Formula  Space group  Case  Theory  E_vac − E_VBM [eV]
C14H20CuN4O12Zn  P-1  (10-2) surface, ending in half a plane of H4O2 over HO, from the bulk band edges  r2SCAN+rVV10  5.06
BaZnVF₇(102̄) slab  P2₁/c  -  r2SCAN+rVV10  5.13